First-principles data

| Crystal | Space group | Functional | Result |
|---|---|---|---|
| AlZnZr2 | #123 | MACE-MPA-0 (machine-learned potential) | volume of the unit cell (Z = 1) 76.06 Å³; volume per atom 19.01 Å³ |
| Ge16O47SnTi8 | #1 | hybrid DFT (HSE06) | volume of the unit cell (Z = 1) 938.9 Å³; volume per atom 13.04 Å³ |
| Pd4Sn | P2/m | hybrid DFT (HSE06) | cell volume V 87.10 Å³; number of formula units Z 1; volume per atom 17.42 Å³ |
| LaLu3Ni4Sn2 | #38 | DFT-PBEsol | unit cell volume 377.8 Å³; number of formula units Z 2 |